{"formula": "CoTcCl6", "sg": "P-31m", "case": "Tc_{i}⁰, periodic cell with 24 atoms", "xc": "rVV10", "total spin moment per cell [Bohr magnetons]": 9, "largest local spin magnetic moment μ_spin [Bohr magnetons]": 2.292}
{"formula": "Ba2Au2SnP", "sg": "P-6m2", "xc": "DFT (r2SCAN)", "lightness (L*)": 70, "a* coordinate in CIELAB color space": 3, "colour coordinate b*": 4, "colour coordinate C* (CIELAB)": 5}
{"formula": "C8H8Cu3Na2O16", "sg": "P-1", "xc": "r²SCAN+rVV10", "modulus of rigidity [GPa]": 9.3, "Young modulus [GPa]": 23.9, "Poisson's ratio": 0.29, "calculated density [g/cm3]": 2.41, "K [GPa]": 16.7, "universal anisotropy": 2.1}
{"formula": "Tl2SrNpBr8", "sg": "P2/m", "xc": "r²SCAN+rVV10", "ΔH_f [eV per atom]": -1.6}
{"formula": "UCoGa", "sg": "P-62m", "case": "+1.6% (0001) biaxial strain", "xc": "optB88-vdW+SOC", "D(E) averaged from about 0.2 eV below to about 0.2 eV above E_F [states/eV per atom]": 1.506, "largest local spin magnetic moment μ_spin [Bohr magnetons]": 1.084, "highest atom-resolved orbital moment m_L in absolute value [Bohr magnetons]": 1.104}
{"formula": "ThAg5", "sg": "F-43m", "xc": "DFT (r2SCAN)", "ε_2 at 3 eV excluding the intraband (Drude) term": 7.9, "ε_2 at 5 eV excluding the intraband (Drude) term": 6.1}
{"formula": "Ba2AlRuO6", "sg": "R-3m", "xc": "DFT (r2SCAN)", "magnetic ordering temperature in the mean-field approximation [K]": 186, "Curie-Weiss temperature θ_CW [K]": -373, "spin-wave bandwidth [meV]": 25, "highest magnon speed [km/s]": 11}
{"formula": "Ta13Mo3", "sg": "Amm2", "xc": "DFT (r2SCAN)", "N(E_F) with SOC [per eV per atom]": 1.11}
{"formula": "glassy Y40O60", "xc": "hybrid DFT (HSE06)", "remark": "a learned potential made the glass", "computed band gap with tail states included [eV]": 5.20}
{"formula": "Mg6Ni2Sn", "sg": "Immm", "xc": "DFT (r2SCAN)", "bandwidth of hyperbolic dispersion [eV]": 0.00, "mean imaginary part of the interband dielectric function from 800 to 2500 nm": 46}
{"formula": "Ca3Ag9Ga2", "sg": "Immm", "xc": "DFT (r2SCAN)", "partial DOS of Ca 3d states at E_F per eV and Ca atom": 0.35, "partial DOS of Ag 4d states at E_F per eV and Ag atom": 0.042, "partial DOS of Ga 4s states at E_F per eV and Ga atom": 0.057, "partial DOS of Ga 4p states at E_F per eV and Ga atom": 0.74}
{"formula": "Mn3Fe9Co", "sg": "P1", "xc": "DFT (r2SCAN)", "saturation magnetic polarisation J_s [T]": 2.13, "Fermi-level spin polarization [%]": -28}